First-principles data

Ca4Ag3Si in R-3m was studied in DFT (r2SCAN), where its resistivity times mean free path along worst axis equals 22.8 ×10⁻¹⁶ Ω m². Within DFT (r2SCAN), Ca6Al2Bi in Immm is found to have a plasma frequency of 1.88 eV, a rms Fermi velocity of 2.70 ×10⁵ m/s, a resistivity times mean free path of 42.0 ×10⁻¹⁶ Ω m², a lowest plasma frequency of 1.44 eV, a highest plasma frequency of 2.34 eV and a resistivity times mean free path along best axis of 30.7 ×10⁻¹⁶ Ω m². Within r²SCAN+rVV10, monoclinic CdC₆O₄Cl₂·3H₂O in C2/c is found to have an electrons per atom (filled shells, O 2p) of 4.8, a band centre from the valence band top (filled shells, O 2p) of -4.71 eV, an electrons per atom (filled shells, Cl 3p) of 5.0 and a band centre from the valence band top (filled shells, Cl 3p) of -3.61 eV. trigonal HfP₄Zr₃ in P3̄m1 (5% unlike-species pairs, P3̄m1 ordering) was studied in DFT (r2SCAN), where its density equals 6.465 g/cm³, its mean distance to the nearest neighbour equals 2.610 Å, its lattice constant a equals 3.697 Å and its lattice constant c equals 25.00 Å. Sr5V3O12Br in P63/m was studied in DFT (r2SCAN), where its r2SCAN gap without the coupling equals 4.25 eV. Mg5CuAu6 in Immm was studied in DFT (r2SCAN), where its states at the Fermi level per eV per atom of its element (Cu 3d) equals 0.092 and its states at the Fermi level per eV per atom of its element (Au 5d) equals 0.048. Within r²SCAN shifted to the HSE06 gap, RbLiCN2 in P2/c is found to have a refractive index at 589 nm (along c) of 1.60, a refractive index at 589 nm (perpendicular to the bc plane) of 1.87 and a refractive index at 589 nm (along b) of 1.91. Within DFT (r2SCAN), orthorhombic F₅KZr in Immm is found to have a lowest optical phonon at the zone centre (negative if imaginary) of 29.96 cm⁻¹, a mean electronic relative permittivity of 1.868 and a long-wavelength refractive index (mean over directions) of 1.367.